Calculated properties

Crystal; Symmetry; Functional; Remark; E_f [eV per atom]; measured
monoclinic La2Cr2Si2N; C2/m; DFT-r2SCAN; -; -0.78; -
monoclinic Bi2ZnNiO6; P2_1/c; r²SCAN+U; -; -1.22; -
monoclinic In2O3; C2/m; DFT-r2SCAN; -; -1.75; In2O3 (Ia-3): formation enthalpy = -930.9 kJ/mol, or -1.93 eV/atom (298 K)
hexagonal Y3RhIr2Sn3; P-62m; DFT-r2SCAN; -; -0.93; -
YAgSSe; P21; DFT-r2SCAN; -; -1.51; -
cubic Sc3Au; Pm-3n; PET-OMat-S (machine-learned potential); -; -0.34; -
monoclinic Bi3FeCr2O12; C2/c; r²SCAN+U; -; -1.61; -
tetragonal MgPbSeS; I4_1md; DFT-PBEsol; -; -0.87; -
monoclinic Ti2Pd3Au4; C2/m; r²SCAN+SOC; doubtful: it includes the strain energy of another functional's geometry; -0.50; -
orthorhombic TmSeF; Pnma; DFT-r2SCAN; -; -3.24; -
tetragonal Y6Ru4AgAu; I4/mmm; DFT-PBEsol; -; -0.42; -
monoclinic ordered AgAlTe1.5S0.5; C2; r²SCAN+rVV10; -; -0.50; -